Computed values

1. tetragonal FePd5Pt2 (I4/mmm, No. 139): mBEEF (remark: another spin order may be lower) net magnetisation per formula unit 5.91 μ_B
2. tetragonal MnRuSn4 (I422, No. 97): r²SCAN (remark: other calculations of this phase find no net moment) net magnetisation per formula unit 3.36 μ_B
3. monoclinic B4CoFe2Ni (Cm, No. 8): PBEsol (remark: doubtful: it relaxed to a cell whose proportions differ from the given one's by over 8%; another spin order may be lower) net magnetisation per formula unit 1.32 μ_B
4. rhombohedral thallium hexafluoroaluminate (R-3, No. 148): r2SCAN+rVV10 net magnetisation per formula unit 0.00 μ_B
5. triclinic HfIr2O12Sr4Ta (P-1, No. 2): r²SCAN net magnetisation per formula unit 1.0 μ_B
6. hexagonal NY3 (P63/mmc, No. 194): r²SCAN net magnetisation per formula unit 0.00 μ_B
7. orthorhombic CoGaMn4 (Imm2, No. 44): r²SCAN (remark: the magnetic order is undecided) net magnetisation per formula unit 4.95 μ_B
8. tetragonal AuSe2Tl (P4/mbm, No. 127): HSEsol net magnetisation per formula unit 0.00 μ_B
9. rhombohedral As7Hg7MoP6 (R3, No. 146): r²SCAN net magnetisation per formula unit 0.00 μ_B
10. trigonal O6SnTeZn (P312, No. 149): HSE06 net magnetisation per formula unit 0.00 μ_B
11. monoclinic NbO8Ta2 (C2, No. 5): r²SCAN net magnetisation per formula unit 0.00 μ_B
12. Nd2Ti2O5Se2 (I4/mmm): r2SCAN+rVV10 (remark: 4f moments left out) net magnetisation per formula unit 0.00 μ_B
13. monoclinic LiMnNaScSe4 (P2/m, No. 10): r²SCAN (remark: another spin order may be lower) net magnetisation per formula unit 4.0 μ_B
14. trigonal HfMn9Zr2 (P3m1, No. 156): r²SCAN net magnetisation per formula unit 0.00 μ_B
15. monoclinic AsS2Sb2 (C2/m, No. 12): HSE06+D3 net magnetisation per formula unit 0.00 μ_B
16. hexagonal CoGeTi (P-62m, No. 189): PBE net magnetisation per formula unit 0.00 μ_B